Calculations on AgScO2(01-12)/4H silicon carbide (10-10) with r2SCAN+rVV10 yield a separation work of 2.28 J/m², a minimum distance across the interface d_min of 1.48 Å and an interfacial dipole energy of -1.33 eV.

With DFT-r2SCAN, we obtain for In2Sc4O9 (P-3c1) (at 300 K) a median heat-carrier MFP of 94 nm, a median phonon group velocity (heat-carrying modes) of 3.7 km s⁻¹ and a median lifetime of the phonons responsible for heat conduction of 21 ps.

Calculations on Gd2O3 (Ia-3) (at 300 K) with DFT-r2SCAN yield a lattice thermal conductivity κ_pure of isotopically pure material of 11 W m-1 K-1, a lattice thermal conductivity including grain-boundary scattering (100 nm grains) of 5.0 W m-1 K-1, a ρc_v of 2.20 MJ/(m³ K) and a heat-capacity-weighted anharmonic phonon linewidth as a percentage of frequency of 1.5.

With r2SCAN+rVV10, we obtain for rubidium sulfide (Pnma) a mean on-site interatomic force constant (IFC) for Rb of 32 N/m and a mean on-site interatomic force constant (IFC) for S of 47 N/m.

With DFT-r2SCAN, we obtain for Ti2Mn3Ga (P63/mmc) (remark: the magnetic order is undecided) a maximum on-site magnetic moment of 2.94 μ_B, a volume magnetization μ0M of 0.00 T and an abs(P(EF)) of 0.00 %.

Calculations on ordered Ba0.25Sr0.75Ag (Im-3m) with DFT-r2SCAN yield a Ba 5d projected DOS at the Fermi level (states/eV per Ba atom) of 1.15, a Sr 4d projected DOS at the Fermi level (states/eV per Sr atom) of 1.00 and an Ag 4d projected DOS at the Fermi level (states/eV per Ag atom) of 0.033.

Calculations on Tl2CsBr8 (C2/m) with r2SCAN+rVV10 yield an average volume per atom of 37.1 Å^3/atom.

Calculations on AgBSe2 (C2/c) with r2SCAN+rVV10 yield a me* at 15° from c of 0.47 m_e, an electron effective mass at 15° from the normal to the bc plane of 0.64 m_e and an electron effective mass me* along the b direction of 0.90 m_e.